DFT results

compound & space group & case & functional & remark & result \\
\hline
PdRhBa4 & P2_1/c, #14 & - & r²SCAN & - & Drude plasma energy ħΩ_p 1.92 eV; square root of the mean-square Fermi velocity 2.80 ×10⁵ m/s; bulk resistivity × electron mean free path 41.4 ×10⁻¹⁶ Ω m²; lowest free-carrier plasma energy 1.73 eV; maximum Drude plasma frequency 2.16 eV; product of bulk resistivity and mean free path (ρ0λ) along the optimal axis 28.8 ×10⁻¹⁶ Ω m² \\
rocksalt dipotassium disulfide & - & - & GGA-PBEsol & - & calculated bandgap 0.0 eV \\
BaMgAg2V2O8 & P-3 & +2.25% uniaxial strain along [1-100] & r²SCAN & - & calculated bandgap 3.2 eV \\
PdLi2O2 & Immm, #71 & temperature: 300 K & r²SCAN & - & median phonon MFP for thermal transport 44 nm; median heat-carrier speed 3.4 km s⁻¹; median τph (heat carriers) 13 ps \\
SnTa2Se4 & Imm2, #44 & +3.6% biaxial strain parallel to (100) & SOGGA & - & calculated bandgap 0.0 eV \\
La10Si8O3(10-10)/LiCoO2(0001) contact & - & - & r2SCAN+rVV10 with HSE06 band edges & this method failed a lab check: a barrier's change between two metals on one substrate & electron Schottky barrier 0.72 eV; hole Schottky barrier 3.53 eV \\
Cs3Ag2Cl3Br2 & Fmmm & I substituting for Cl (next to 6 Cs), 1 in 9 & r²SCAN & - & ΔE_sub 0.6 eV \\
CdZn3Ir2Sr2 & Pm, #6 & - & MACE-MPA-0 (machine-learned potential) & - & Hill shear modulus 18.74 GPa; Young's modulus (Voigt–Reuss–Hill average) 50.27 GPa; maximum zone-centre vibrational frequency of the computational cell 199.4 1/cm; energy of mixing ΔE_mix (reference states: SrIrZn2 and SrIrCd2, both in space group R3m) 24.17 meV atom⁻¹; VRH Poisson's ratio 0.341; longitudinal acoustic velocity (polycrystalline average) 3.211 km s⁻¹ \\